Simulation summary

Within DFT-r2SCAN, the (010) surface of K4P2S6·4H2O (P21/c) (ending in K over KS, from the bulk band edges) is found to have a CBM depth below vacuum of 1.4 eV.
CoNiAl₂ (102) (P4/mmm, no. 123) (CoNiAl₂-terminated, with CoNiAl₂ beneath) was studied in DFT-r2SCAN, where its vacuum work function equals 4.8 eV.
Within r2SCAN+SOC, hole carriers in Ba₆Te₅Se (C2/m, no. 12) is found to have a maximum power factor divided by relaxation time at 300 K of 6.9 ×10¹⁰ W/(m K² s), a maximum power factor divided by relaxation time at 600 K of 21 ×10¹⁰ W/(m K² s) and a maximum power factor divided by relaxation time at 900 K of 33 ×10¹⁰ W/(m K² s).
Within DFT-r2SCAN, Ti₃RhAl₂N (Fd-3m, no. 227) is found to have a ⟨V_Bader⟩(Ti) of 10.7 Å^3, a ⟨V_Bader⟩(Rh) of 29.5 Å^3, a ⟨V_Bader⟩(Al) of 10.3 Å^3 and a ⟨V_Bader⟩(N) of 12.0 Å^3.
Within DFT-r2SCAN, ErCoC2 (Amm2) is found to have a C44 of 153 GPa, a C55 of 90.1 GPa and a C66 of 90.4 GPa.
Within DFT-r2SCAN, copper(II) metaphosphate (CuP₂O₆) (C2/c, no. 15) (300 K) is found to have a lattice thermal conductivity including grain-boundary scattering (100 nm grains) of 1.4 W/(m·K) and a volumetric heat capacity at constant volume of 2.20 MJ/(m³ K).
Y2Cr2O7 (I41/a) was studied in r2SCAN+U, where its electron density-of-states effective mass equals 2.0 m0, its effective density of states at the conduction band edge at 300 K equals 7.3e+19 cm⁻³, its energy of the next same-spin conduction band above the lowest conduction band equals 0.16 eV, its separation between Ec↑ and Ec↓ equals 1.67 eV, its hole effective mass mp* equals 3.3 m0 and its hole density-of-states effective mass equals 6.4 m0.
Ca₂YZn (P4mm, no. 99) was studied in DFT-r2SCAN, where its interband part of Im ε(ω) at a photon energy of 0.5 eV equals 74, its interband part of Im ε(ω) at a photon energy of 0.75 eV equals 62, its interband part of Im ε(ω) at a photon energy of 1 eV equals 41, its interband part of Im ε(ω) at a photon energy of 1.25 eV equals 21, its interband part of Im ε(ω) at a photon energy of 1.5 eV equals 16 and its interband part of Im ε(ω) at a photon energy of 2 eV equals 9.5.
Within r2SCAN+rVV10, LaNiBi2 (P4/nmm) is found to have a reflectance dip wavelength of 460 nm and a reflectivity at the dip of 39 %.
C₂₈H₂₀CoN₈O₁₂ (C2, no. 5) was studied in r2SCAN+rVV10, where its absolute difference between majority- and minority-spin VBM energies equals 0.55 eV and its CBM offset between the two spin channels equals 0.01 eV.
TaCu₆Al (P4/mmm, no. 123) (using the TaPd₆Al cell parameters) was studied in DFT (LDA), where its near-Fermi-level density of states (DOS, window half-width ≈ 0.2 eV) equals 0.663 states/eV per atom.
A neutral silicon vacancy (V_Si) in MgGa₂SiN₄ (I-42m, no. 121) (Si-rich growth conditions) was studied in DFT-r2SCAN (remark: ends as another defect, in which one N atom has moved into the empty site), where its Δμ_tot equals 0.0 μ_B.
Within DFT-r2SCAN, zinc-blende cadmium selenide is found to have a formation enthalpy of -0.8 eV/atom. Experiment gives CdSe (α, P63mc) a formation enthalpy of -136.4 kJ/mol, or -0.7068 eV/atom (298.15 K, emf).
Within r2SCAN+U, Fe3OF5 (P21) is found to have a net magnetic moment μ of 0.0 Bohr magnetons per atom.
Zr₂MnRu (Fm-3m, no. 225) was studied in DFT-r2SCAN, where its formation enthalpy equals -0.3 eV/atom.
Ag₂CdSiSe₄ (I-42m, no. 121) (+1% strain along the [001] axis, no transverse cell relaxation) was studied in DFT-PBEsol (remark: without LO-TO splitting), where its highest Γ-point phonon frequency equals 396 cm⁻¹.